DFT results

Ti₅Al in #189 by MACE-MPA-0 (machine-learned potential) => unit cell volume 100.7 Å³, number of formula units Z 1, volume per atom 16.79 Å³
Cr7Ru in I4/mmm by PBEsol => unit cell volume 184.0 Å³, number of formula units Z 2
La₂Zn₇In in #115 by r2SCAN => unit cell volume 201.7 Å³, number of atoms in the cell 10, volume per atom 20.17 Å³
Gd₂Ta₂O₇Cl₂ in #12 by PBE+U => unit cell volume 382.7 Å³, number of atoms in the cell 26
YBi2 in Cmcm by PET-OMat-S (machine-learned potential) => unit cell volume 360.4 Å³, number of atoms in the cell 12
Hf₂CrPd in #225 by r2SCAN => unit cell volume (16 atoms) 272.6 Å³, volume per atom 17.03 Å³
TiZn₂Ga in #123 by HSE06 => unit cell volume 59.69 Å³, number of formula units Z 1
K₆SrBr₈ in #225 by r2SCAN => unit cell volume 2312 Å³, number of formula units Z 4, volume per atom 38.54 Å³